First-principles data

Al8Te2Se3S3 in P3m1, No. 156 by MACE-MPA-0+D3(BJ) (machine-learned potential) => volume of the unit cell 399.1 Å³, number of atoms in the cell 16
Cd7S5SeTe in R3m, No. 160 by r²SCAN => cell volume (hexagonal axes, Z = 3) 914.3 Å³
Cu6TaNbTe8 in P-4m2 by r2SCAN+rVV10 => cell volume (16 atoms) 411.2 Å³
ZnGaLa in C2/m, No. 12 by LDA => cell volume (Z = 4) 254.1 Å³